DFT results

Ga3Al2As3Sb2 (space group I-4m2) by PBEsol => unit cell volume 512.8 Å³, number of atoms in the cell 20
Ni3C (trinickel carbide) (space group P6322) by r2SCAN => unit-cell volume 76.42 Å³, number of atoms in the cell 8, volume per atom 9.553 Å³